Crystal & Space group & Theory & Result \\
\hline
CuZnPdO4 & Imma & r²SCAN+U & field gradient Vzz (Cu) -15.9 ×10²¹ V/m²; field gradient's asymmetry (Cu) 0.05; quadrupole coupling size (Cu) 84.6 MHz; highest NQR line (Cu) 42.3 MHz; field gradient Vzz (Zn) 1.16 ×10²¹ V/m²; field gradient's asymmetry (Zn) 0.02 \\
niobium manganese arsenide (NbMnAs) & Pnma, #62 & DFT-r2SCAN & field gradient Vzz (Nb) -2.76 ×10²¹ V/m²; field gradient's asymmetry (Nb) 0.04; quadrupole coupling size (Nb) 21.3 MHz; highest NQR line (Nb) 3.56 MHz; field gradient Vzz (Mn) 2.73 ×10²¹ V/m²; field gradient's asymmetry (Mn) 0.63 \\
barium magnesium aluminum silicide (Ba$_{2}$MgAlSi$_{2}$) & Ibam, #72 & DFT-r2SCAN & field gradient Vzz (Si) -1.22 ×10²¹ V/m²; field gradient's asymmetry (Si) 1 \\
CmFeAsO & P4/nmm & DFT-r2SCAN & field gradient Vzz (O) 0.84 ×10²¹ V/m²; field gradient's asymmetry (O) 0.82; quadrupole coupling size (O) 0.520 MHz; highest NQR line (O) 0.142 MHz \\
Cu$_{3}$Fe(PO$_{4}$)$_{4}$ & Pm, #6 & r²SCAN+U & field gradient Vzz (Fe) 8.57 ×10²¹ V/m²; field gradient's asymmetry (Fe) 0.17 \\
TlAg$_{3}$Br$_{2}$Cl$_{6}$ & C2/m, #12 & r²SCAN+rVV10 & field gradient Vzz (Tl) -28.6 ×10²¹ V/m²; field gradient's asymmetry (Tl) 0.16; field gradient Vzz (Br) -36.6 ×10²¹ V/m²; field gradient's asymmetry (Br) 0.51; quadrupole coupling size (Br) 273 MHz; highest NQR line (Br) 142 MHz \\
Pu$_{3}$Co intermetallic & Cmcm, #63 & DFT-r2SCAN & field gradient Vzz (Co) 4.60 ×10²¹ V/m²; field gradient's asymmetry (Co) 0.37; quadrupole coupling size (Co) 46.7 MHz; highest NQR line (Co) 9.87 MHz \\
ScNiIn5 & P4/mmm & DFT-r2SCAN & field gradient Vzz (Sc) -0.30 ×10²¹ V/m²; field gradient's asymmetry (Sc) 0.00; quadrupole coupling size (Sc) 1.60 MHz; highest NQR line (Sc) 0.342 MHz \\
YCdIn intermetallic & P6$_{3}$mc, #186 & DFT-r2SCAN & field gradient Vzz (Y) -3.89 ×10²¹ V/m²; field gradient's asymmetry (Y) 0.00; field gradient Vzz (Cd) 4.76 ×10²¹ V/m²; field gradient's asymmetry (Cd) 0.00; field gradient Vzz (In) 5.72 ×10²¹ V/m²; field gradient's asymmetry (In) 0.00 \\
C$_{10}$H$_{7}$Cl$_{2}$NO & P-1, #2 & r²SCAN+rVV10 & field gradient Vzz (O) 16.8 ×10²¹ V/m²; field gradient's asymmetry (O) 0.66; quadrupole coupling size (O) 10.4 MHz; highest NQR line (O) 2.91 MHz; field gradient Vzz (N) -9.02 ×10²¹ V/m²; field gradient's asymmetry (N) 0.08 \\
La4Ni2In5 & P2/m & DFT-r2SCAN & field gradient Vzz (Ni) 6.72 ×10²¹ V/m²; field gradient's asymmetry (Ni) 0.37; quadrupole coupling size (Ni) 26.3 MHz; highest NQR line (Ni) 13.4 MHz \\
MnPd$_{6}$Ag$_{3}$ intermetallic & P2$_{1}$/m, #11 & DFT-r2SCAN & field gradient Vzz (Mn) -0.80 ×10²¹ V/m²; field gradient's asymmetry (Mn) 0.22; quadrupole coupling size (Mn) 6.35 MHz; highest NQR line (Mn) 1.89 MHz \\
cesium potassium neptunium oxide (CsK$_{2}$NpO$_{5}$) & Immm, #71 & DFT-r2SCAN & field gradient Vzz (Cs) 16.2 ×10²¹ V/m²; field gradient's asymmetry (Cs) 0.42; quadrupole coupling size (Cs) 1.34 MHz; highest NQR line (Cs) 0.283 MHz; field gradient Vzz (K) -1.94 ×10²¹ V/m²; field gradient's asymmetry (K) 0.69 \\
La$_{3}$RuPd$_{2}$ intermetallic & Cmmm, #65 & DFT-r2SCAN & field gradient Vzz (Ru) -2.04 ×10²¹ V/m²; field gradient's asymmetry (Ru) 0.71; quadrupole coupling size (Ru) 22.7 MHz; highest NQR line (Ru) 6.31 MHz \\
CoNiZn$_{2}$ intermetallic & I4/mmm, #139 & DFT-r2SCAN & field gradient Vzz (Co) -0.57 ×10²¹ V/m²; field gradient's asymmetry (Co) 0.00; quadrupole coupling size (Co) 5.78 MHz; highest NQR line (Co) 1.24 MHz; field gradient Vzz (Ni) 2.36 ×10²¹ V/m²; field gradient's asymmetry (Ni) 0.00 \\
KTl2Zn2F7 & I4/mmm & DFT-r2SCAN & field gradient Vzz (K) 0.054 ×10²¹ V/m²; field gradient's asymmetry (K) 0.00; quadrupole coupling size (K) 0.079 MHz; highest NQR line (K) 0.040 MHz; field gradient Vzz (Tl) 1.53 ×10²¹ V/m²; field gradient's asymmetry (Tl) 0.00 \\
ScCoCu & Imma & DFT-r2SCAN & field gradient Vzz (Sc) 1.06 ×10²¹ V/m²; field gradient's asymmetry (Sc) 0.83; quadrupole coupling size (Sc) 5.65 MHz; highest NQR line (Sc) 1.12 MHz; field gradient Vzz (Co) 1.94 ×10²¹ V/m²; field gradient's asymmetry (Co) 0.96 \\
CaScGa2 & P4/mmm & DFT-r2SCAN & field gradient Vzz (Ca) -1.08 ×10²¹ V/m²; field gradient's asymmetry (Ca) 0.00; quadrupole coupling size (Ca) 1.07 MHz; highest NQR line (Ca) 0.229 MHz; field gradient Vzz (Sc) 2.41 ×10²¹ V/m²; field gradient's asymmetry (Sc) 0.00 \\
calcium nickel palladium silicide (CaNiPdSi$_{2}$) & I-4m2, #119 & DFT-r2SCAN & field gradient Vzz (Ca) -0.43 ×10²¹ V/m²; field gradient's asymmetry (Ca) 0.00; quadrupole coupling size (Ca) 0.424 MHz; highest NQR line (Ca) 0.091 MHz; field gradient Vzz (Ni) -0.61 ×10²¹ V/m²; field gradient's asymmetry (Ni) 0.00 \\
LaMg$_{4}$Ir$_{2}$ intermetallic & P4$_{2}$/mnm, #136 & DFT-r2SCAN & field gradient Vzz (Mg) 2.16 ×10²¹ V/m²; field gradient's asymmetry (Mg) 0.73 \\
calcium zirconium manganese silicide (CaZrMn$_{4}$Si$_{4}$) & P4/mmm, #123 & DFT-r2SCAN & field gradient Vzz (Ca) -1.80 ×10²¹ V/m²; field gradient's asymmetry (Ca) 0.00; quadrupole coupling size (Ca) 1.78 MHz; highest NQR line (Ca) 0.381 MHz; field gradient Vzz (Zr) -4.29 ×10²¹ V/m²; field gradient's asymmetry (Zr) 0.00 \\
Sc5Mg2Rh2In & P4/mbm & DFT-r2SCAN & field gradient Vzz (In) 7.78 ×10²¹ V/m²; field gradient's asymmetry (In) 0.00; quadrupole coupling size (In) 145 MHz; highest NQR line (In) 24.2 MHz \\
hafnium vanadium silicide (HfVSi) & Pnma, #62 & DFT-r2SCAN & field gradient Vzz (Hf) 5.99 ×10²¹ V/m²; field gradient's asymmetry (Hf) 0.50; quadrupole coupling size (Hf) 488 MHz; highest NQR line (Hf) 102 MHz; field gradient Vzz (V) -2.33 ×10²¹ V/m²; field gradient's asymmetry (V) 0.69 \\
Sc$_{8}$C$_{3}$As$_{2}$ & C2/m, #12 & DFT-r2SCAN & field gradient Vzz (As) -6.59 ×10²¹ V/m²; field gradient's asymmetry (As) 0.15; quadrupole coupling size (As) 49.6 MHz; highest NQR line (As) 24.9 MHz \\